LiMg2Tl (Fm-3m) | HSE06 + spin-orbit coupling | intrinsic S at 300 K -7 μV K⁻¹ | intrinsic S at 600 K -12 μV K⁻¹ | intrinsic S at 900 K -16 μV K⁻¹
Ba₄AsPO (No. 63) | r2SCAN + spin-orbit coupling (remark: The undoped crystal's own electrons and holes change the coefficient by 10 μV/K or more up to 10¹⁸ per cm³ at 900 K, and the second set's often at heavier doping and lower temperature too. Those values hang on the gap, and on giving electrons and holes the same relaxation time. r2SCAN usually makes a gap too narrow. HSE06 gives these bands a gap of 1.19 eV) | Seebeck coefficient S_a of the undoped material at 600 K -355 μV K⁻¹ | Seebeck coefficient S_a of the undoped material at 900 K -316 μV K⁻¹ | intrinsic S_bb(600 K) -370 μV K⁻¹ | intrinsic S_bb(900 K) -267 μV K⁻¹ | undoped thermopower at 600 K with ∇T along c -348 μV K⁻¹ | undoped thermopower at 900 K with ∇T along c -305 μV K⁻¹
Ba₆Ge₂NF (No. 14) | r2SCAN + spin-orbit coupling (remark: The undoped crystal's own electrons and holes change the coefficient by 10 μV/K or more up to 10¹⁸ per cm³ at 600 K and up to 10¹⁹ at 900 K, and the second set's often at heavier doping and lower temperature too. Those values hang on the gap, and on giving electrons and holes the same relaxation time. r2SCAN usually makes a gap too narrow. HSE06 gives these bands a gap of 0.78 eV) | intrinsic Seebeck coefficient along the least conductive principal axis at 300 K 512 μV K⁻¹ | intrinsic Seebeck coefficient along the least conductive principal axis at 600 K 276 μV K⁻¹ | intrinsic Seebeck coefficient along the least conductive principal axis at 900 K 168 μV K⁻¹
Bi2Ge2S5 (P-3m1) | HSE06 + spin-orbit coupling | intrinsic S at 600 K 71 μV K⁻¹